Compound, Symmetry, System, Functional, Remark, Result
bixbyite diindium trioxide, Ia-3, F_i-Zn_In pair, HSE06 hybrid DFT, Zn_In–F_i can rearrange into a lower defect; F_i can rearrange into a lower defect, binding energy of the complex (positive if bound) for (Zn_In-F_i)′ from Zn_In′ + F_i× 0.41 eV; binding energy of the complex (positive if bound) for (Zn_In-F_i)′′ from Zn_In′ + F_i′ -0.29 eV
monoclinic hafnium(IV) oxide, P2_1/c, H_i-v_Hf pair, HSE06 hybrid DFT, the host may rearrange around v_Hf–H_i(0); the host may rearrange around v_Hf(-1), binding energy of the complex (positive if bound) for (v_Hf-H_i)× from v_Hf′ + H_i• 1.70 eV